Ge9Si (I-4) was studied in DFT (PBEsol), where its unit-cell volume equals 453.0 Å³ and its number of formula units Z equals 2.

HAlS$_2$ (#160) was studied in DFT (PBEsol), where its unit cell volume (hexagonal axes) equals 195.1 Å³, its number of formula units Z equals 3 and its volume per atom equals 16.26 Å³.

Within RPBE, stannite Cu2ZnGeSe4 (I-42m) is found to have a unit cell volume (Z = 2) of 375.5 Å³.

Within hybrid DFT (HSE06), Ag$_2$Nb (#191) is found to have a unit cell volume (3 atoms) of 51.42 Å³.

SnIr (#166) was studied in DFT (r2SCAN), where its unit-cell volume (hexagonal axes, Z = 3) equals 107.4 Å³.

SrTiO$_3$ (strontium titanium trioxide) (#38) was studied in SCAN, where its unit-cell volume (Z = 2) equals 119.5 Å³.

Mo$_2$Nb$_2$YN$_5$ (#166) was studied in DFT (PBE), where its volume of the conventional unit cell (hexagonal axes, Z = 3) equals 331.2 Å³ and its volume per atom equals 11.04 Å³.

In$_2$CuAg$_2$Co (#156) was studied in DFT (r2SCAN), where its conventional cell volume (Z = 1) equals 101.2 Å³.

Within DFT (PBEsol), Ni$_2$RhCo$_3$Al$_2$ (#69) is found to have a cell volume (Z = 4) of 368.0 Å³.

Within r²SCAN+SOC, Sn$_2$CaS$_3$ (#139) is found to have a unit-cell volume of 290.7 Å³ and a number of formula units Z of 2.

Within DFT (PBE), Hg$_5$PbSe$_6$ (#156) is found to have a conventional cell volume (12 atoms) of 388.4 Å³.

Within optB88-vdW, PbSnO$_3$ (lead metastannate) (#148) (remark: doubtful: it relaxed to a cell whose proportions differ from the given one's by over 8%) is found to have a cell volume (hexagonal axes) of 493.5 Å³ and a number of atoms in the cell of 30.